Calculated properties

r2SCAN+rVV10 shifted to the HSE06 gap run on Tl2ScNpS4 in P2/m finished: refractive index n_b at 589 nm = 2.95, RI at 589 nm (close to the ab-plane normal) = 3.16, refractive index at 589 nm for light polarized at 7° to a = 3.68
r2SCAN+rVV10 run on RbLuSe2(11-20)/hexagonal MoTe2(0001), lattice match 2 finished: work of separation = 0.279 J/m2, minimum distance across the interface d_min = 3.62 angstrom, interface dipole barrier = -0.335 eV
HSE06 with spin–orbit coupling run on tetragonal SrInAlTe4 in P4/nbm, conduction electrons finished: thermopower S with 1e+18 carriers/cm³ at 600 K = -420 uV/K, thermopower S with 1e+19 carriers/cm³ at 600 K = -232 uV/K, thermopower S with 1e+20 carriers/cm³ at 600 K = -100 uV/K
r2SCAN run on Sc3SiSe in P21/m finished: incompressibility = 71 GPa
r2SCAN run on trigonal BaAl2Ti2O8 in P-3 finished: u_rms,∥c(Ba, 298 K) = 0.100 angstrom, u_rms of Ba perpendicular to c at 298 K = 0.120 angstrom, u_rms,∥c(Al, 298 K) = 0.092 angstrom, u_rms of Al perpendicular to c at 298 K = 0.087 angstrom, u_rms,∥c(Ti, 298 K) = 0.089 angstrom, u_rms of Ti perpendicular to c at 298 K = 0.085 angstrom
GLLB-SC run on Zn4SSe3 in Cm, -0.5% biaxial strain in the (001) plane finished: calculated E_gap = 2.5 eV
HSE06 with spin–orbit coupling run on triclinic Na4SiO4 in P-1, p-type conduction (remark: The holes are so heavy that they may hop rather than move in bands, which the calculation assumes) finished: thermopower S with 1e+18 carriers/cm³ at 300 K = 793 uV/K, thermopower S with 1e+19 carriers/cm³ at 300 K = 594 uV/K, thermopower S with 1e+20 carriers/cm³ at 300 K = 397 uV/K, thermopower S with 1e+21 carriers/cm³ at 300 K = 204 uV/K
r2SCAN run on LaY3Sc4O12 in Pm finished: dE_g/dP = 9.2 meV/GPa, calculated V(dE_g/dV) = -1.59 eV, calculated derivative of the smallest direct gap with respect to ln V = -1.59 eV, bulk modulus = 174 GPa
HSE06 run on La3CuSnSe7 in P63, Mg on Cu's site finished: (+/0) donor level above the valence band = 2.15 eV, (+/0) donor level below the conduction band = 0.03 eV
r2SCAN run on tetragonal Y2CrPt4Ge3 in P-4m2 finished: Cr-projected spin moment magnitude from a calculation with spin-orbit coupling = 3.12 Bohr magnetons
r2SCAN with HSE06 band edges run on PbTi2O6 in C2/m, interstitial Pb (remark: further charges may be stable) finished: (+/0) donor level below the conduction band = 0.01 eV
r2SCAN+rVV10 run on glassy B53N26Si21 (mass density 2.115 g cm⁻³) (remark: a learned potential made the glass) finished: Young's modulus E = 154 GPa, CN_avg = 3.92, average bond length = 1.784 angstrom, ΔE_form = -0.220 eV per atom, pressure = -2.9 GPa